V3Se5 (space group #194) was studied in r²SCAN+rVV10, where its volume of the unit cell equals 322.2 Å³, its number of atoms in the cell equals 16 and its volume per atom equals 20.14 Å³.
Within r2SCAN, Li3Mg2NbO6 (space group #70) is found to have a volume of the unit cell of 884.2 Å³, a number of formula units Z of 8 and a volume per atom of 9.210 Å³.
Within MS1, Cs2AsPS6 (space group #44) is found to have a volume of the unit cell (20 atoms) of 690.0 Å³.
Bi2GaSnTe6 (space group #11) was studied in r²SCAN+rVV10, where its volume of the unit cell (80 atoms) equals 2667 Å³.
LuAgZn2 (space group #225) was studied in PBEsol, where its volume of the unit cell equals 272.1 Å³, its number of formula units Z equals 4 and its volume per atom equals 17.01 Å³.
SiC (carborundum) (space group #194) was studied in r2SCAN, where its volume of the unit cell (4 atoms) equals 33.25 Å³.
TlMg3Zn8Te12 (space group P1) was studied in HSEsol, where its volume of the unit cell (48 atoms) equals 1437 Å³.
Within PET-OMat-S (machine-learned potential), HfBe2 (space group P6/mmm) is found to have a volume of the unit cell (Z = 1) of 39.38 Å³.
Ga3Sb2PAs4 (space group #160) was studied in PET-OMat-S (machine-learned potential), where its volume of the unit cell (hexagonal axes, 30 atoms) equals 831.0 Å³.
Ba2Ag4AuZn3 (space group #115) was studied in r2SCAN, where its volume of the unit cell (10 atoms) equals 236.1 Å³.
Rb2KAu3P2 (space group #166) was studied in r²SCAN+rVV10, where its volume of the unit cell (hexagonal axes) equals 669.8 Å³ and its number of formula units Z equals 3.
C8H6FNO (space group #4) was studied in r²SCAN+rVV10, where its volume of the unit cell equals 326.4 Å³ and its number of atoms in the cell equals 34.